DFT results

We ran r2SCAN meta-GGA on La₃Pt₄Ga₂ (space group C2/m, No. 12) and found that its Pt–Ga nearest-neighbor distance is 2.58 Å and its La–Pt nearest-neighbor distance is 2.95 Å.